DFT-r2SCAN run on Hf8S (#189) finished: density = 12.94 g/cm³, energy above competing phases = 120 meV/atom, cohesive energy = 6.31 eV/atom, states at Fermi level = 0.68 per eV per atom
r²SCAN+rVV10 run on calcium ferrite-type Al2CaO4 finished: density = 4.01 g/cm³, energy above competing phases = 21 meV/atom, cohesive energy = 6.38 eV/atom [observed: Al2CaO4 (P21/c): density 2.98 g/cm³]
DFT-r2SCAN run on Ga2Zn8Au (#12) finished: density = 8.06 g/cm³
DFT-PBEsol run on Ag3Co4 (#166) finished: density = 10.02 g/cm³, mean distance to the nearest neighbour = 2.491 Å, lattice constant a = 2.654 Å, lattice constant c = 45.62 Å, mean distance from the Ag site to its 12 nearest neighbours = 2.729 Å
r²SCAN+rVV10 run on HgCu2SiTe3Se (#8) finished: density = 6.49 g/cm³, energy above competing phases = 23 meV/atom, cohesive energy = 3.18 eV/atom
r²SCAN+rVV10 run on Na2Al2P2O12S (#9) finished: density = 3.00 g/cm³, energy above competing phases = 24 meV/atom, cohesive energy = 5.39 eV/atom
DFT-r2SCAN run on Ga12MgN2 (#166), no spin finished: density = 5.18 g/cm³, cohesive energy = 3.15 eV/atom, states at Fermi level = 0.01 per eV per atom
DFT-r2SCAN run on NiFe7 (#225) (remark: not the ground state) finished: density = 7.842 g/cm³, mean distance to the nearest neighbour = 2.563 Å, lattice constant a = 7.248 Å, mean distance from the Ni site to its 12 nearest neighbours = 2.563 Å
r²SCAN+rVV10 run on non-crystalline Ge33Te49S18 (remark: a learned potential made the glass) finished: density = 4.776 g/cm³, Young's modulus = 21.0 GPa, mean coordination = 2.70, mean bond length = 2.549 Å, formation energy = -0.0266 eV/atom
DFT-r2SCAN run on MnCuTlS2 (#119) finished: density = 6.24 g/cm³, energy above competing phases = -13 meV/atom, cohesive energy = 3.70 eV/atom
DFT-r2SCAN run on amorphous Co82Zr7B6Fe5 (remark: a learned potential made the glass; some cells are partly ordered) finished: density = 8.44 g/cm³
DFT-r2SCAN run on RuTiCN (#160) finished: density = 7.160 g/cm³, mean distance to the nearest neighbour = 2.015 Å, lattice constant a = 3.098 Å, lattice constant c = 14.64 Å, mean distance from the Ru site to its 6 nearest neighbours = 2.202 Å
DFT-PBEsol run on MnSr4O6 (#167) finished: density = 5.39 g/cm³, energy above competing phases = 28 meV/atom
DFT-r2SCAN run on WMn3N4 (#31) finished: density = 6.63 g/cm³, cohesive energy = 5.23 eV/atom
r²SCAN+rVV10 run on non-crystalline Si0.85Sr0.15O0.537N0.876 (remark: a learned potential made the glass) finished: density = 3.181 g/cm³, Young's modulus = 148.936 GPa, mean coordination of the cations = 4.502, mean bond length = 1.958 Å, formation energy = -1.805 eV/atom
DFT-r2SCAN run on CuNi3O (#221) finished: density = 8.09 g/cm³, energy above competing phases = 313 meV/atom, cohesive energy = 4.29 eV/atom, states at Fermi level = 0.52 per eV per atom
DFT-r2SCAN run on Sr2MnMoN4 (Pmmn) (remark: elastically unstable) finished: density = 4.99 g/cm³
DFT-r2SCAN run on YCu3O6 (P6/mmm) finished: density = 4.53 g/cm³, energy above competing phases = 246 meV/atom, cohesive energy = 4.53 eV/atom
r²SCAN+rVV10 run on amorphous Ta57Hf36Si7 oxide (remark: a learned potential made the glass) finished: density = 7.65 g/cm³
r²SCAN+U run on Ti2MnCu2O8 (#5) finished: density = 4.85 g/cm³, energy above competing phases = 73 meV/atom
DFT-HSE06 run on InTl2CsCl6 (#146) finished: density = 3.966 g/cm³, mean distance to the nearest neighbour = 2.754 Å, lattice constant a = 7.909 Å, lattice constant c = 20.16 Å, mean distance from the Tl site to its 6 nearest neighbours = 3.279 Å
DFT-r2SCAN run on NaBC7 (P1) finished: density = 1.95 g/cm³, cohesive energy = 6.81 eV/atom, states at Fermi level = 0.032 per eV per atom
DFT-r2SCAN run on Ni3InSnS2 (R-3m) finished: density = 7.01 g/cm³, energy above competing phases = -3 meV/atom, cohesive energy = 4.09 eV/atom, states at Fermi level = 0.43 per eV per atom
DFT-r2SCAN run on Ca4Ru3SbO14 (R-3m) finished: density = 5.00 g/cm³, energy above competing phases = 25 meV/atom, cohesive energy = 5.21 eV/atom